{"compound": "Y2Fe3Al", "space_group": "P63/mmc, hexagonal", "method": "DFT (r2SCAN)", "calculated band gap [eV]": 0.00}
{"compound": "Sr2CuO2I", "space_group": "R-3m", "system": "-0.8% biaxial strain in the (0001) plane", "method": "GW (G0W0@r2SCAN)", "calculated band gap [eV]": 3.78}
{"compound": "Ni2PdSn", "space_group": "Fm-3m, cubic", "method": "DFT (r2SCAN)", "calculated band gap [eV]": 0.00}
{"compound": "Ca2Mg2Zn4As2Te3Se2", "space_group": "R3m, rhombohedral", "method": "an optimally tuned hybrid with spin-orbit coupling", "calculated band gap [eV]": 1.80}
{"compound": "B2 CoFe", "system": "biaxially strained by -2% in the (111) plane", "experiment": "unstrained CoFe (phase not stated): band gap = 0 eV (metallic, no gap)", "method": "hybrid DFT (HSE06)", "calculated band gap [eV]": 0.00}
{"compound": "HfNbSe2Te2", "space_group": "P-3m1, trigonal", "method": "HSE06+D3(BJ)", "calculated band gap [eV]": 0.00}
{"compound": "MnCoZrSi2", "space_group": "I-4m2, tetragonal", "method": "DFT (LDA)", "calculated band gap [eV]": 0.00}
{"compound": "ErTmF6", "space_group": "Fm-3m, cubic", "method": "hybrid DFT (HSE06)", "remark": "4f levels left out", "calculated band gap [eV]": 9.28}